Within Boltzmann equation in r2SCAN+rVV10, 3C-GeC (temperature: 300) is found to have a mean phonon thermal conductivity κ_ph at 300 K calculated using r2SCAN with van der Waals corrections of 291.0 W/m·K, a smallest principal value of the lattice thermal conductivity tensor at 300 K from the Boltzmann transport equation with r²SCAN of 290.98 W/m·K, a ratio of maximum to minimum directional lattice thermal conductivity at 300 K from the Boltzmann transport equation with the r2SCAN functional of 1.00, a r2SCAN BTE mode-averaged phonon linewidth normalized by frequency at 300 K of 0.05 % and a r2SCAN BTE coherent share of κ_lat at 300 K of 0.65 %.